| compound | space group | functional | result |
|---|---|---|---|
| orthorhombic CsCu₂Cl₃ | Cmcm | SevenNet-0 (machine-learned potential) | cell volume 649.6 Å³; number of atoms in the cell 24; volume per atom 27.07 Å³ |
| C40H24F4N2O8Ru2 | P-1 | r2SCAN+rVV10 | unit cell volume (80 atoms) 948.0 Å³ |